Calculations on ordered In₀.₅Ga₀.₅P₀.₅As₀.₅ (P222₁) with PET-OMAD-S (machine-learned potential) yield a lowest optical phonon at the zone centre (negative if imaginary) of 50.31 cm⁻¹, a mean linear thermal expansion coefficient at 300 K of 4.577 10⁻⁶/K, a mean Grüneisen parameter at 300 K of 0.553, a heat capacity at constant pressure at 300 K of 46.12 J/(mol K) and an entropy at 298.15 K of 67.26 J/(mol K).

With DFT-PBEsol, we obtain for Ge3TiO8 (Pmmm) a lowest optical phonon at the zone centre (negative if imaginary) of 114.5 cm⁻¹, a mean linear thermal expansion coefficient at 300 K of 5.663 10⁻⁶/K, a mean Grüneisen parameter at 300 K of 1.233, a heat capacity at constant pressure at 300 K of 214.1 J/(mol K) and an entropy at 298.15 K of 179.4 J/(mol K).